Q: What does r²SCAN+rVV10 give for NiHfS2Br2 (space group R-3m)?
A: The conventional cell volume (hexagonal axes) is 415.6 Å³ and the number of formula units Z is 3.

Task: estimate the MACE-MPA-0 (machine-learned potential) result for MgZn2O3 (space group P3m1, #156).
Answer: conventional cell volume (Z = 1) 74.12 Å³

Task: estimate the DFT (r2SCAN) result for Zr4Ni5Ag3Sn4 (space group P-43m, #215).
Answer: conventional cell volume (16 atoms) 271.0 Å³

Task: estimate the PBE+D3(BJ) result for MgCd2ZnSe4 (space group Imm2).
Answer: conventional cell volume (32 atoms) 863.9 Å³

Task: estimate the vdW-DF-cx result for ScCo2Ga3 (space group Cmcm, #63).
Answer: conventional cell volume 349.0 Å³ and number of atoms in the cell 24

Q: What does hybrid DFT (HSE06) give for AgMg2InTe4 (space group I-42m, #121)?
A: The conventional cell volume (Z = 2) is 544.2 Å³ and the volume per atom is 34.01 Å³.

Task: estimate the PBE0 result for Cs2CaCl4 (space group I4/mmm, #139).
Answer: conventional cell volume (Z = 2) 509.1 Å³ and volume per atom 36.37 Å³

Task: estimate the PET-OMat-S (machine-learned potential) result for Nb4WB6 (space group Cmmm).
Answer: conventional cell volume 237.5 Å³ and number of formula units Z 2

Q: What does DFT-PBEsol give for Sr4Pd2Au (space group R-3m, #166)?
A: The conventional cell volume (hexagonal axes) is 609.8 Å³, the number of formula units Z is 3 and the volume per atom is 29.04 Å³.

Task: estimate the DFT (r2SCAN) result for alpha-lithium nitride.
Answer: conventional cell volume (Z = 1) 43.52 Å³ and volume per atom 10.88 Å³

Q: What does DFT-PBEsol give for Pd11Se10 (space group P4/mmm, #123)?
A: The conventional cell volume is 1163 Å³ and the number of atoms in the cell is 63.

Task: estimate the DFT (r2SCAN) result for Ta2NbRu3 (space group P4/mmm, #123).
Answer: conventional cell volume 95.63 Å³, number of formula units Z 1 and volume per atom 15.94 Å³